First-principles data

r2SCAN+rVV10 predicts that Cs4Pd (Cmcm) has an a-axis plasma frequency of 1.81 eV, an intraband plasma frequency for b-axis polarisation of 0.75 eV, an ω<sub>p</sub>,c of 2.62 eV and a maximum directional plasma frequency ω<sub>p</sub>,max of 2.62 eV.
r2SCAN+rVV10 gives the Cd-Tl compound CdTl (No. 129) an a-axis plasma frequency of 8.05 eV, an intraband plasma frequency for b-axis polarisation of 8.05 eV, an ω<sub>p</sub>,c of 6.80 eV and a maximum directional plasma frequency ω<sub>p</sub>,max of 8.05 eV.